First-principles data

Calculations on CrPd4Pt in #47 with DFT-r2SCAN yield a volume of 15 Å³/atom.
Calculations on MgCN2 in C2/m with PET-OMAD-S (machine-learned potential) yield a volume of 11 Å³/atom.
Calculations on Sr2Ru5Ga9 in #139 with DFT-r2SCAN yield a volume of 16 Å³/atom.
With DFT-r2SCAN, we obtain for Ba3CdTc2O9 in #164 a volume of 14 Å³/atom.